Simulation summary

## InMnS4Zn [Imma, no. 74]
r2SCAN results
E_above_hull: 51 meV/atom
E_coh per atom: 3.54 eV atom⁻¹
density of states at the Fermi energy: 0.16 per eV per atom
unrenormalized Sommerfeld coefficient γ0: 2.66 mJ/(mol K²)
density: 4.31 g cm⁻³